1. GaMn₂Zn (space group P4/mmm): r²SCAN+DMFT at 600 K with a fixed double counting proportion of states on the magnetic ions at the poorer edge of the DMFT band gap, defined as 0 if the gap is absent or set by a broad band 0.00 %, mean long-time local moment on manganese in dynamical mean-field theory 2.99 μ_B
2. Au₅GeSn (space group P4/mmm): r2SCAN meta-GGA real part of the dielectric constant at a wavelength of 633 nm -12, imaginary relative permittivity (2nk) at 633 nm 22
3. amorphous Ge₀.₃₈Se₀.₅₄S₀.₀₈: r²SCAN+rVV10 (remark: a learned potential made the glass) density ρ 4.25 g cm⁻³
4. ThNBr (thorium nitride bromide) (space group P4/nmm): r²SCAN+rVV10 F_vib including zero-point energy at 50 K 43 meV/atom, F_vib including zero-point energy at 100 K 39 meV/atom, F_vib including zero-point energy at 200 K 21 meV/atom, F_vib including zero-point energy at 298 K -7 meV/atom, F_vib including zero-point energy at 600 K -132 meV/atom, F_vib including zero-point energy at 1000 K -356 meV/atom
5. CdS₄Y₂ thiospinel: r²SCAN+rVV10 Y 4d electron count per atom (filled states) 1.7, Cd 4d electron count per atom (filled states) 10, occupied Cd 4d band centre relative to the VBM -7.50 eV, S 3p electron count per atom (filled states) 4.9, occupied S 3p band centre relative to the VBM -1.67 eV
6. HfMoSi2C4 (space group P3m1): MS-PBEl E_f 0.10 eV atom⁻¹
7. L12 InMg₃: r2SCAN meta-GGA L* 92, colour parameter a* 3, colour coordinate b* -1, CIELAB chroma C* 3
8. BiLaMnO₆ (space group P312): DFT (PBEsol) (remark: not the ground state) G_VRH 50.07 GPa, E_VRH 133.7 GPa, elastic tensor component C11 233.3 GPa, elastic tensor component C12 127.6 GPa, elastic tensor component C13 94.77 GPa, elastic tensor component C33 158.4 GPa
9. B4 zinc(II) oxide, lithium incorporated on the zinc sublattice complexed with indium incorporated on the zinc sublattice: r2SCAN meta-GGA lowest energy found relative to the nearest-neighbour configuration for defects 4.56 Å apart in charge state 0 0.18 eV
10. Cd₂HgS₂Se (space group Cmc2₁): r²SCAN+rVV10 density ρ 5.98 g cm⁻³, decomposition energy ΔEd (compound minus competing phases) 29 meV/atom, cohesive energy (E_coh) 2.62 eV atom⁻¹
11. Cl₂EuN₂Sr₃ (space group Cm): HSE06 hybrid DFT computed Eg^dir 1.44 eV
12. Li₁₅PdTe₈ (space group F-43m), double counting: fixed, bands: r2scan, kelvin: 600: r²SCAN+DMFT at 600 K with a fixed double counting, paramagnetic paramagnetic DMFT band gap 0.0 eV, max. long-lived local moment mz (DMFT, PM phase) 0.50 μ_B, largest DMFT instantaneous local moment m_inst along the spin quantisation axis 0.80 μ_B